r2SCAN+rVV10 gives Bi2SeS5 (Cmcm) a unit cell volume of 951.7 Å³ and a number of formula units Z of 4.
SevenNet-0 (machine-learned potential) predicts that ordered Hf0.5Zr0.5O2 (Pban) has a unit cell volume of 138.1 Å³ and a number of atoms in the cell of 12.
PBEsol gives tetragonal W2RuPt (P4/mmm) a unit cell volume of 59.05 Å³ and a number of formula units Z of 1.
r²SCAN gives Na2Y2Cu(BO3)3 (Ima2) a unit cell volume of 760.9 Å³ and a number of atoms in the cell of 68.
PET-OMat-S (machine-learned potential) predicts that hexagonal ZrNi6Ge3Si3 (P-6m2) has a unit cell volume of 169.0 Å³ and a number of atoms in the cell of 13.
r²SCAN predicts that UNb3 (P21/m) has a unit cell volume (Z = 12) of 893.8 Å³.
SCAN+rVV10 predicts that rhombohedral ordered Zn0.5Hg0.5TiO3 (R3) has a unit cell volume (hexagonal axes, 30 atoms) of 334.3 Å³.
LDA predicts that roquesite (CuInS2) has a unit cell volume of 321.1 Å³ and a number of formula units Z of 4.
r²SCAN gives Hf2NbN3 (P-3m1) a unit cell volume of 67.98 Å³, a number of formula units Z of 1 and a volume per atom of 11.33 Å³.
PET-MAD-S 1.6 (machine-learned potential) predicts that rhombohedral V2In2N (R-3m) has a unit cell volume (hexagonal axes) of 233.1 Å³, a number of atoms in the cell of 15 and a volume per atom of 15.54 Å³.
MS1 gives tetragonal ordered PbMgSe0.5Te1.5 (P-4m2) a unit cell volume (8 atoms) of 301.9 Å³ and a volume per atom of 37.74 Å³.
EAM (force field) gives trigonal Ti2AgCu3 (P3m1) a unit cell volume (6 atoms) of 90.82 Å³.
r²SCAN gives tetragonal TaNbC2 (I41/amd) a unit cell volume of 178.9 Å³, a number of formula units Z of 4 and a volume per atom of 11.18 Å³.
GAM gives tetragonal Pd3FeAg2 (P4/mmm) a unit cell volume (6 atoms) of 99.21 Å³.
r²SCAN predicts that monoclinic NaY5W12O32 (P2/m) has a unit cell volume of 632.5 Å³ and a number of atoms in the cell of 50.
optB86b-vdW gives orthorhombic InAlP2Se8 (P222) a unit cell volume of 352.2 Å³, a number of formula units Z of 1 and a volume per atom of 29.35 Å³.
r2SCAN+rVV10 predicts that tetragonal Na3Ga3SiSe8 (P4/nbm) has a unit cell volume (Z = 2) of 726.0 Å³.
MACE-MPA-0 (machine-learned potential) gives rhombohedral TaW6 (R-3m) a unit cell volume (hexagonal axes, Z = 3) of 342.4 Å³.
PBEsol predicts that rhombohedral Na3SbS3 (R3c) has a unit cell volume (hexagonal axes) of 942.8 Å³ and a number of atoms in the cell of 42.
SevenNet-0 (machine-learned potential) gives tetragonal Fe2AuPdNi4 (P4/mmm) a unit cell volume of 102.8 Å³, a number of atoms in the cell of 8 and a volume per atom of 12.85 Å³.
CHGNet 0.3.0 (machine-learned potential) predicts that alpha′-CoFe has a unit cell volume (2 atoms) of 22.78 Å³.
HSE06 predicts that tetragonal ZnSi7P2 (I-4m2) has a unit cell volume (Z = 2) of 395.0 Å³.
PBEsol predicts that cubic NiRu3Al4 (Im-3m) has a unit cell volume (16 atoms) of 205.4 Å³.
PET-OMAD-S (machine-learned potential) gives orthorhombic PtGe2 (Pnnm) a unit cell volume of 104.5 Å³, a number of formula units Z of 2 and a volume per atom of 17.42 Å³.